Formula	Space group	Method	Debye temperature from elastic constants [K]
Ba4CuAuSi6	Fmm2	DFT-PBEsol	311.9
AgHf₂Ti	P4/mmm	DFT-HSE06	285.8